Calculated properties

We ran optB86b-vdW on Au$_{2}$NiSn in P4/mmm, tetragonal and found that its unit-cell volume is 67.43 Å³ and its number of atoms in the cell is 4.

When Ag2BaSe2 in P-3m1 is calculated with GGA-PBE, the conventional cell volume is 135.6 Å³, the number of atoms in the cell is 5 and the volume per atom is 27.11 Å³.

When Hg$_{2}$GeSiAs$_{4}$ in Fmm2, orthorhombic is calculated with r2SCAN meta-GGA, the volume of the conventional unit cell is 798.8 Å³ and the number of formula units Z is 4.

We ran r2SCAN meta-GGA on Ti$_{2}$NbPt in Fm$\bar{3}$m, cubic and found that its cell volume (Z = 4) is 253.9 Å³ and its volume per atom is 15.87 Å³.

When TaW$_{2}$Ga in Ama2, orthorhombic is calculated with r2SCAN meta-GGA, the unit cell volume (Z = 4) is 254.9 Å³.

We ran r2SCAN+rVV10 on VCu$_{2}$Bi in P4$_{2}$/mmc, tetragonal and found that its unit cell volume (8 atoms) is 129.7 Å³.

When Ca$_{4}$BiTeSBr in I$\bar{4}$m2, tetragonal is calculated with rVV10, the unit cell volume (16 atoms) is 482.1 Å³.

When La$_{6}$GeTe$_{5}$ in C2/m, monoclinic is calculated with MACE-MPA-0 (machine-learned potential), the cell volume V is 807.4 Å³ and the number of atoms in the cell is 24.

We ran r2SCAN meta-GGA on AlHf$_{2}$O$_{3}$ in Cmcm, orthorhombic and found that its unit cell volume (Z = 24) is 2160 Å³.

When W3AgO8 in C2/m is calculated with MACE-MPA-0 (machine-learned potential), the conventional cell volume is 658.4 Å³, the number of formula units Z is 2 and the volume per atom is 27.43 Å³.

We ran r2SCAN meta-GGA on Mg6IrBi2 in P-62m and found that its volume of the conventional unit cell (Z = 1) is 205.7 Å³ and its volume per atom is 22.85 Å³.

When ordered Sn$_{0.25}$Si$_{0.25}$Ge$_{0.5}$ in Fmm2, orthorhombic is calculated with PET-OMat-S (machine-learned potential), the unit cell volume is 437.0 Å³, the number of atoms in the cell is 16 and the volume per atom is 27.31 Å³.